We ran r²SCAN on SnNbTiB in P-6m2 and found that its unscreened plasma energy of the conduction electrons is 3.52 eV, its smallest principal Drude plasma energy ħω_p is 1.91 eV, its energy of the lowest-lying plasmon is 18.40 eV, its solar energy absorption of an opaque layer is 47 %, its visible light transmission (VLT) through a 10 nm film is 20 % and its spectral width of the hyperbolic regime is 0.00 eV.
We ran r²SCAN on Ni2LaSrAs2 in P-3m1 and found that its unscreened plasma energy of the conduction electrons is 3.21 eV, its smallest principal Drude plasma energy ħω_p is 0.47 eV, its energy of the lowest-lying plasmon is 13.71 eV, its solar energy absorption of an opaque layer is 54 %, its visible light transmission (VLT) through a 10 nm film is 46 % and its spectral width of the hyperbolic regime is 0.12 eV.
When Ga3MgCa3 in Cmcm is calculated with r²SCAN, the unscreened plasma energy of the conduction electrons is 3.29 eV, the smallest principal Drude plasma energy ħω_p is 2.35 eV, the energy of the lowest-lying plasmon is 11.75 eV, the LSPR quality factor −ε′/ε″ (λ = 633 nm) is 0.70, the solar energy absorption of an opaque layer is 35 % and the visible light transmission (VLT) through a 10 nm film is 37 %.
When Pt5Se4 in P21/c is calculated with r²SCAN, the unscreened plasma energy of the conduction electrons is 3.37 eV, the smallest principal Drude plasma energy ħω_p is 2.81 eV, the LSPR quality factor −ε′/ε″ (λ = 633 nm) is 0.14, the solar energy absorption of an opaque layer is 42 %, the visible light transmission (VLT) through a 10 nm film is 26 % and the ⟨ε2^inter⟩ (800–2500 nm) is 37.
We ran r²SCAN on Hf3Pd12Zn in P4/mmm and found that its unscreened plasma energy of the conduction electrons is 3.36 eV, its smallest principal Drude plasma energy ħω_p is 2.33 eV, its energy of the lowest-lying plasmon is 9.54 eV, its solar energy absorption of an opaque layer is 46 %, its visible light transmission (VLT) through a 10 nm film is 10 % and its spectral width of the hyperbolic regime is 0.00 eV.
We ran r²SCAN on Al3Rh2La2 in C2/m and found that its unscreened plasma energy of the conduction electrons is 3.73 eV, its smallest principal Drude plasma energy ħω_p is 2.95 eV, its energy of the lowest-lying plasmon is 13.40 eV, its LSPR quality factor −ε′/ε″ (λ = 633 nm) is 0.19, its solar energy absorption of an opaque layer is 41 % and its visible light transmission (VLT) through a 10 nm film is 28 %.
We ran r²SCAN on Ga2Pt2CaSr in P-3m1 and found that its unscreened plasma energy of the conduction electrons is 5.56 eV, its smallest principal Drude plasma energy ħω_p is 3.16 eV, its energy of the lowest-lying plasmon is 11.66 eV, its LSPR quality factor −ε′/ε″ (λ = 633 nm) is 0.74, its solar energy absorption of an opaque layer is 36 % and its visible light transmission (VLT) through a 10 nm film is 43 %.
When Li2La3Pb4 in C2/m is calculated with r²SCAN, the unscreened plasma energy of the conduction electrons is 2.31 eV, the smallest principal Drude plasma energy ħω_p is 1.96 eV, the energy of the lowest-lying plasmon is 12.19 eV, the solar energy absorption of an opaque layer is 50 %, the visible light transmission (VLT) through a 10 nm film is 24 % and the spectral width of the hyperbolic regime is 0.00 eV.